Computed values

SrHf$_{2}$F$_{10}$ (C2/c) by r²SCAN shifted to the HSE06 gap → refractive index at 589 nm (at 4° from a) 1.49, refractive index at 589 nm (nearly perpendicular to the ab plane) 1.50, refractive index at 589 nm (along b) 1.51